Computed values

At the r²SCAN+rVV10 level, Cu₂SiSe₂S (Imm2, no. 44) shows a magnetic moment per formula unit of 0.00 μB.
According to r2SCAN, Zr3Co7Ni2 (R-3m) has a magnetic moment per formula unit of 8.71 μB.
At the r²SCAN+rVV10 level, Cu₉Mg₄Cd₂Sb₃O₁₈ (C2/m, no. 12) shows a magnetic moment per formula unit of 0.00 μB.
According to HSE12, Fe3PdO (Pm-3m) (remark: another spin order may be lower) has a magnetic moment per formula unit of 10.43 μB.
According to r2SCAN, Gd2GeB2O8 (Pbcn) has a magnetic moment per formula unit of 0.00 μB.
At the r2SCAN level, Zr3W2N6 (R-3m) shows a magnetic moment per formula unit of 0.00 μB.
At the r²SCAN+rVV10 level, CuIn₅S₈ (F-43m, no. 216) shows a magnetic moment per formula unit of 0.00 μB.
According to r2SCAN, MnNi₂Si (Fm-3m, no. 225) has a magnetic moment per formula unit of 4.19 μB.